1. hexagonal BaMn3As3 (space group P63/m, no. 176): r2SCAN + SOC magnetocrystalline anisotropy energy per unit volume -1.19 MJ/m³, E_MAE -0.38 meV per magnetic atom
2. monoclinic BaMo3O10 (space group P21/c, no. 14), point defect H_i, in the growth that favours it most: r2SCAN with HSE06 band edges (remark: further charges may be stable) midgap formation energy -0.74 eV
3. trigonal KBaVF6 (space group P3m1, no. 156), neutral point defect Li_i, 27-atom cell, from the pure elements: HSE06 (remark: doubtful: it includes the strain energy of another functional's geometry) formation enthalpy -0.82 eV
4. rhombohedral BaZn3V2O8(OH)2 (space group R-3m, no. 166), vanadium antisite on the zinc site: HSE06 (remark: By its imaginary polar vibration the perfect crystal would distort at 0 K, and these numbers are for the undistorted form) (3+/2+) triple donor level above the valence band 0.95 eV, (3+/2+) triple donor level below the conduction band 3.71 eV, (2+/1+) double donor level above the valence band 1.62 eV, (2+/1+) double donor level below the conduction band 3.03 eV, (1+/0) donor level above the valence band 3.59 eV, donor ionization energy (1+/0) 1.07 eV
5. monoclinic Rb2Y4Cu4S9 (space group C2/m, no. 12): r²SCAN m_h* along b 0.82 m0, m* of holes at 12° from the a-axis 2.0 m0, hole eff. mass (12° from ab-plane normal) 2.7 m0
6. Sm2ScAu3Sb4 (space group I-42d): r²SCAN volume 24.2 Å3/atom
7. monoclinic Tl11CuPa4F32 (space group Cm, no. 8): PBE0 E_compound − E_competing phases 18 meV per atom
8. tetragonal CoPt9Al2 (space group P4/mmm, no. 123): r²SCAN Co-site V_zz -3.36 ×10²¹ V/m², EFG asymmetry parameter η at the Co site 0.00, magnitude of the Co quadrupole coupling constant 34.2 MHz, Co NQR frequency ν_NQR (highest line) 7.32 MHz, Al-site V_zz -0.04 ×10²¹ V/m²
9. monoclinic Ta2O3(TeO3)2 (space group P21/c, no. 14), point defect H_i: DD-RSH-CAM (1+/1-) transition level above the valence band 4.55 eV, (1+/1-) transition level below the conduction band 1.31 eV
10. cubic UCu5 (space group F-43m, no. 216): HSE06 E_form 0.21 eV atom⁻¹
11. ψ-Au3In2 (0001) surface, In-terminated, with Au beneath: r²SCAN surface formation energy 0.65 J m-2
12. orthorhombic Sc7Au3N2 (space group Cmmm, no. 65): r²SCAN real part of the dielectric constant at a wavelength of 633 nm 5.2, imaginary part of the dielectric function at 633 nm 13
13. BaLiBi (space group P63/mmc): r²SCAN average electron effective mass 0.36 m0
14. Sr6BiAl(BO3)6 (space group R-3), at 300 K: r²SCAN κ_lat (a axis) 1.5 W/mK, lattice thermal conductivity along the b axis 1.5 W/mK, lattice thermal conductivity along the c axis 1.8 W/mK
15. orthorhombic ScMgAgSn (space group Pmmm, no. 47): r²SCAN imaginary dielectric function ε_2 (interband only) at 3 eV 13, imaginary dielectric function ε_2 (interband only) at 5 eV 8.5
16. SrNiPuO6 (space group C2/c), at 300 K: r2SCAN+U upper cut-off frequency enclosing 50% of the integrated spectral thermal conductivity κ(ω) 54 1/cm, upper cut-off frequency enclosing 90% of the integrated spectral thermal conductivity κ(ω) 122 1/cm
17. trigonal AgScS2 (space group P-3m1, no. 164): r²SCAN 1D u_rms(Ag) at 298 K 0.194 Å, 1D u_rms(Sc) at 298 K 0.094 Å, 1D u_rms(S) at 298 K 0.095 Å
18. orthorhombic Co13Ga3 (space group Amm2, no. 38): r²SCAN Co 3d partial density of states at the Fermi level per eV per Co atom 0.45, Ga 4s partial density of states at the Fermi level per eV per Ga atom 0.041, Ga 4p partial density of states at the Fermi level per eV per Ga atom 0.22
19. tetragonal Ir2VIn (space group P4/mmm, no. 123): r²SCAN average partial charge on iridium by Bader partitioning -1.02 e, average partial charge on vanadium by Bader partitioning 1.32 e, average partial charge on indium by Bader partitioning 0.72 e
20. CaSiO3 (space group P21/c): r²SCAN density 3.15 g cm⁻³, E_compound − E_competing phases 30 meV per atom, atomization energy per atom 6.30 eV atom⁻¹ [lab value: CaSiO3 (phase not stated): density = 2.92 g/cm³ (given as specific gravity)]
21. orthorhombic Sr2WO5 (100) surface (space group Pnma, no. 62), terminated by half a layer of O, with Sr beneath, from the bulk band edges: r²SCAN conduction band minimum below the vacuum level 2.09 eV
22. cubic BaZrO3 (space group Pm-3m), +2% uniaxial strain along [001]: PBEsol minimum optical phonon frequency ω_min at the Γ point (imaginary modes negative) 46.44 1/cm, mean high-frequency relative permittivity 4.935, isotropically averaged refractive index n(λ → ∞) 2.221, n_e − n_o -0.010 [lab value: unstrained BaZrO3 (Pm-3m): electronic permittivity = 4]
23. trigonal CdTiSeO6 (space group P312, no. 149): PBEsol minimum optical phonon frequency ω_min at the Γ point (imaginary modes negative) 62.31 1/cm
24. monoclinic AlTaO4 (space group C2/m, no. 12), point defect Ta_Al: r2SCAN with HSE06 band edges ZPL energy for hole capture by the +1 charge state 4.30 eV, relaxation energy for hole capture in charge state +1 0.69 eV, avg. phonon energy (h⁺ capture at q = +1) 93 meV, HR factor S, lower limit (h⁺ capture, charge state +1) 7.4, classical barrier height E_b for nonradiative h⁺ capture at q = +1 4.75 eV, luminescence band maximum for radiative capture of a hole by the defect with charge +1 3.61 eV